Calculated properties

formula; symmetry; theory; remark; αV/3 (300 K) [ppm/K]; CTE perpendicular to c at 300 K [ppm/K]; Grüneisen parameter at 300 K
alpha-MgH2; P4_2/mnm, no. 136; PBEsol; doubtful; 3.926; 2.178; 0.300